Computed values

DFT (r2SCAN) run on CsFeHfS3 (space group P-1, No. 2) finished: mean atomic volume = 24.8 A^3/atom
r2SCAN shifted to the HSE06 gap run on MgBe2As2 (space group P-3m1, No. 164) finished: ordinary refractive index at 589 nm = 3.29, n (E ∥ c, λ = 589 nm) = 3.38